Formula  Symmetry  Functional  Principal EFG component Vzz at the Sr site [×10²¹ V/m²]  Sr quadrupolar asymmetry parameter ηQ  Unsigned quadrupole coupling constant (QCC) of Sr [MHz]  Highest nuclear quadrupole resonance frequency of strontium [MHz]  Principal EFG component Vzz at the Rh site [×10²¹ V/m²]  Rh quadrupolar asymmetry parameter ηQ
SrRhZnSi2  I-4m2  DFT-r2SCAN  -0.26  0.00  1.90  0.317  -1.44  0.00